DFT results

Compound & Theory & Remark & S_vib(300 K) [k_B per atom] & Zero-point vibrational energy [meV atom⁻¹] \\
\hline
As₁₄Sb₃₆Se₅₀ glass & r²SCAN+rVV10 & a learned potential made the glass & 5.34 & 22.5 \\
Si₂₀Sb₂₈Te₃₀Se₂₂ glass & r²SCAN+rVV10 & a learned potential made the glass & 5.08 & 28.2 \\
(Ta₂O₅)₀.₂₆₄(Nb₂O₅)₀.₂₄(TiO₂)₀.₄(Ga₂O₃)₀.₀₉₆ glass & r²SCAN+rVV10 & a learned potential made the glass & 2.32 & 72.7 \\
Si₀.₇₈Mg₀.₂₂O₀.₂₈₂N₀.₉₉₉ glass & r²SCAN+rVV10 & a learned potential made the glass & 1.40 & 104 \\
(Al₂O₃)₀.₃₀₇(SiO₂)₀.₂₇₅(HfO₂)₀.₂₄₈(TiO₂)₀.₁₇ glass & r²SCAN+rVV10 & a learned potential made the glass & 1.84 & 87.4 \\
amorphous Si83P17 oxide & r²SCAN+rVV10 & a learned potential made the glass & 1.71 & 105 \\
glassy Co₃₅Fe₃₀Si₁₂P₂₃ & r²SCAN & a learned potential made the glass & 3.15 & 44.6 \\
amorphous B60C40 at 1.830 g/cm³ & r²SCAN+rVV10 & a learned potential made the glass & 0.930 & 129 \\